DFT-PBEsol gives YSc<sub>2</sub>InN<sub>4</sub> (yttrium scandium indium nitride) (space group Pmmm, No. 47) a G<sub>Hill</sub> of 118.1 GPa, a Young's modulus (Voigt–Reuss–Hill average) of 293.7 GPa, a Poisson's ratio (Voigt–Reuss–Hill average) of 0.243, a longitudinal acoustic velocity (polycrystalline average) of 7.706 km/s and a shear sound speed (polycrystalline) of 4.487 km/s.
MACE-MPA-0 (machine-learned potential) gives Ba2Pd3Ga (space group Pmm2) a G<sub>Hill</sub> of 16.11 GPa, a Young's modulus (Voigt–Reuss–Hill average) of 43.31 GPa, a Poisson's ratio (Voigt–Reuss–Hill average) of 0.344, a longitudinal acoustic velocity (polycrystalline average) of 3.172 km/s, a shear sound speed (polycrystalline) of 1.547 km/s and a Debye temperature derived from elastic moduli of 171.9 K.
EAM (force field) predicts that the Ta-Al-Co-Cu compound TaAlCo<sub>2</sub>Cu<sub>2</sub> (space group Imm2, No. 44) has a G<sub>Hill</sub> of 55.16 GPa, a Young's modulus (Voigt–Reuss–Hill average) of 146.9 GPa, a highest Γ-point phonon frequency of the simulation cell of 394.8 cm^-1, a Poisson's ratio (Voigt–Reuss–Hill average) of 0.332, a longitudinal acoustic velocity (polycrystalline average) of 4.828 km/s and a shear sound speed (polycrystalline) of 2.422 km/s.
MACE-MPA-0 (machine-learned potential) predicts that Sr<sub>2</sub>ZrAlO<sub>6</sub> (strontium zirconium aluminum oxide) (space group Fm-3m, No. 225) has a G<sub>Hill</sub> of 68.72 GPa, a Young's modulus (Voigt–Reuss–Hill average) of 178.0 GPa, a stiffness matrix element C11 of 259.0 GPa, a stiffness matrix element C12 of 87.66 GPa, a stiffness matrix element C44 of 59.28 GPa and a Poisson's ratio (Voigt–Reuss–Hill average) of 0.295.
DFT-PBEsol gives SnGeO<sub>4</sub> (space group I-4, No. 82) a G<sub>Hill</sub> of 9.14 GPa, a Young's modulus (Voigt–Reuss–Hill average) of 23.61 GPa, a stiffness matrix element C11 of 42.61 GPa, a stiffness matrix element C12 of -0.06 GPa and a stiffness matrix element C13 of 15.47 GPa.
PET-OMat-S (machine-learned potential) predicts that the Y-Pt-Al-Ga compound Y<sub>6</sub>Pt<sub>3</sub>AlGa<sub>2</sub> (space group C2, No. 5) has a G<sub>Hill</sub> of 22.23 GPa, a Young's modulus (Voigt–Reuss–Hill average) of 60.87 GPa, a highest Γ-point phonon frequency of the simulation cell of 284.7 cm^-1, a Poisson's ratio (Voigt–Reuss–Hill average) of 0.369, a longitudinal acoustic velocity (polycrystalline average) of 3.740 km/s and a shear sound speed (polycrystalline) of 1.703 km/s.
PET-OMat-S+D3(BJ) (machine-learned potential) gives LiVPtZn (space group F-43m) a G<sub>Hill</sub> of 65.30 GPa, a Young's modulus (Voigt–Reuss–Hill average) of 173.4 GPa, a stiffness matrix element C11 of 204.9 GPa, a stiffness matrix element C12 of 149.9 GPa, a stiffness matrix element C44 of 115.0 GPa and a Poisson's ratio (Voigt–Reuss–Hill average) of 0.328.
EAM (force field) predicts that the Ta-W-Mo compound Ta<sub>6</sub>WMo<sub>5</sub> (space group Immm, No. 71) has a G<sub>Hill</sub> of 89.64 GPa, a Young's modulus (Voigt–Reuss–Hill average) of 236.9 GPa, a Poisson's ratio (Voigt–Reuss–Hill average) of 0.322, a longitudinal acoustic velocity (polycrystalline average) of 4.853 km/s, a shear sound speed (polycrystalline) of 2.489 km/s and a Debye temperature derived from elastic moduli of 324.6 K.